Calculated properties

BiRb₃S₄ in #217 by HSE06 => volume of the conventional unit cell (16 atoms) 545.8 Å³, volume per atom 34.11 Å³
HfO₆SnZn₂ in #146 by PBE => volume of the conventional unit cell (hexagonal axes, 30 atoms) 355.9 Å³
Mg3RuPd2Si3 in P-62m by PET-OMAD-S (machine-learned potential) => volume of the conventional unit cell 134.0 Å³, number of formula units Z 1
AuHf in #129 by r2SCAN+D3 => volume of the conventional unit cell (4 atoms) 76.00 Å³
CdCuGaS₃ in #122 by r2SCAN+rVV10 => volume of the conventional unit cell 979.7 Å³, number of atoms in the cell 48, volume per atom 20.41 Å³
CsRb2ReO4 in I-42m by SevenNet-0 (machine-learned potential) => volume of the conventional unit cell (16 atoms) 363.6 Å³
BiNOF6 in P-1 by r2SCAN+rVV10 => volume of the conventional unit cell 255.1 Å³, number of formula units Z 2
B₂LaRh₃ in #191 by r²SCAN => volume of the conventional unit cell (Z = 1) 81.98 Å³